{"compound": "LaMgZn17", "space_group": "R3m", "method": "DFT (r2SCAN)", "compression modulus [GPa]": 82}
{"compound": "Sr2CoWO6", "space_group": "C2/m", "method": "r2SCAN+U", "average spin moment per Co atom including induced moments [Bohr magnetons]": 3}
{"compound": "EuHP₄O₁₂", "space_group": "P1̄", "method": "DFT (r2SCAN)", "magnetic moment [μ_B/atom]": 0.33}
{"compound": "D019 WCo3", "space_group": "P63/mmc", "system": "+3% biaxial strain in the (10-10) plane, other dimensions held", "method": "optB88-vdW", "magnetic moment [μ_B/atom]": 0.24}